First-principles data

Y₂Cu₂Sn [Cmmm]
functional: PET-OMat-S (machine-learned potential)
lowest Γ-point phonon frequency excluding acoustic modes (imaginary reported as negative): 82.35 cm^-1

Ga₂Al₂P₃Sb [Amm2]
functional: GFN1-xTB (tight binding)
lowest Γ-point phonon frequency excluding acoustic modes (imaginary reported as negative): 30.99 cm^-1

GaS [R3̄m], shear strain of +0.75% between the [112̄0] and [0001] directions
functional: r²SCAN+D3(BJ)
lowest Γ-point phonon frequency excluding acoustic modes (imaginary reported as negative): 75.74 cm^-1

LiTlGeF6 [P312]
functional: DFT-PBEsol
lowest Γ-point phonon frequency excluding acoustic modes (imaginary reported as negative): 49.64 cm^-1
⟨ε∞⟩: 2.333
isotropically averaged refractive index n(λ → ∞): 1.527
birefringence Δn (ne − no): 0.043

Sc₂TaAsO₈ [Cmmm]
functional: DFT-PBEsol
lowest Γ-point phonon frequency excluding acoustic modes (imaginary reported as negative): -70.90 cm^-1

Ti₆InBi [Pm3̄]
functional: N12
lowest Γ-point phonon frequency excluding acoustic modes (imaginary reported as negative): 70.06 cm^-1

Hf₂Si [I4/mcm], +2.4% biaxial strain in (001), no Poisson relaxation
functional: PET-OMAD-S (machine-learned potential)
lowest Γ-point phonon frequency excluding acoustic modes (imaginary reported as negative): 94.12 cm^-1

ZrOsGa [P6̄2m]
functional: SevenNet-l3i5 (machine-learned potential)
lowest Γ-point phonon frequency excluding acoustic modes (imaginary reported as negative): 36.85 cm^-1

Fe2BiSbO8 [Immm], +2.4% uniaxial strain along [100], other dimensions held
functional: DFT-r2SCAN
lowest Γ-point phonon frequency excluding acoustic modes (imaginary reported as negative): 77.30 cm^-1

In₃GaPSb₃ [Pm], shear strain of +1.5% between the [001] and [010] directions
functional: DFT-r2SCAN
lowest Γ-point phonon frequency excluding acoustic modes (imaginary reported as negative): 30.95 cm^-1

ZrAuCd₂ [P4/mmm]
functional: optB88-vdW
lowest Γ-point phonon frequency excluding acoustic modes (imaginary reported as negative): 60.02 cm^-1

Mg₂CdHgTe₄ [Pm]
functional: DFT-PBEsol
lowest Γ-point phonon frequency excluding acoustic modes (imaginary reported as negative): 20.82 cm^-1